First-principles data

Crystal & Symmetry & Case & Method & Result \\
\hline
CdMg4SSe4 & Imm2 & - & DFT (PBEsol) & lowest optical phonon at the zone centre (negative if imaginary) 40.72 cm⁻¹; mean electronic relative permittivity 5.093; mean lattice thermal conductivity at 300 K 5.496 W/(m K); mean lattice thermal conductivity at 300 K with a single isotope of each element 5.690 W/(m K); long-wavelength refractive index (mean over directions) 2.257 \\
InIrNbLi & F4̄3m & - & vdW-DF-C09 & lowest optical phonon at the zone centre (negative if imaginary) 173.9 cm⁻¹ \\
WV₂HfO₁₀ & P4 & - & DFT (r2SCAN) & lowest optical phonon at the zone centre (negative if imaginary) -32.86 cm⁻¹ \\
Pd₂Ta₃ & I4/mmm & -2% biaxial strain parallel to (001) & EAM (force field) & lowest optical phonon at the zone centre (negative if imaginary) 88.68 cm⁻¹ \\
Sb₄AlNAs₄ & I4̄ & +0.5% axial strain in the [110] direction & DFT (PBEsol) & lowest optical phonon at the zone centre (negative if imaginary) 48.91 cm⁻¹ \\
AlGa₂P₂Sb & I4̄m2 & - & DFT (r2SCAN) & lowest optical phonon at the zone centre (negative if imaginary) 74.99 cm⁻¹; mean lattice thermal conductivity at 300 K 22.82 W/(m K); lattice thermal conductivity across the c axis at 300 K 26.11 W/(m K); mean lattice thermal conductivity at 300 K with a single isotope of each element 23.26 W/(m K) \\
Be4ZrTi & Immm & -0.5% biaxial strain in the (001) plane & DFT (PBEsol) & lowest optical phonon at the zone centre (negative if imaginary) 89.38 cm⁻¹ \\
delta′-NbN & P6₃/mmc & -1.6% axial strain in the [0001] direction & SevenNet-l3i5 (machine-learned potential) & lowest optical phonon at the zone centre (negative if imaginary) 151.9 cm⁻¹ \\
Ni₅Zr & Cmmm & - & EAM (force field) & lowest optical phonon at the zone centre (negative if imaginary) 128.3 cm⁻¹ \\
VAlGaInAs₄ & Pm & +0.8% axial strain in the [100] direction & DFT (r2SCAN) & lowest optical phonon at the zone centre (negative if imaginary) 45.84 cm⁻¹ \\
ZrSc₂CdO & P4/mmm & - & MACE-MPA-0 (machine-learned potential) & lowest optical phonon at the zone centre (negative if imaginary) 128.5 cm⁻¹ \\
CdZn₅MgSe₇ & Cm & - & DFT (PBEsol) & lowest optical phonon at the zone centre (negative if imaginary) 32.99 cm⁻¹ \\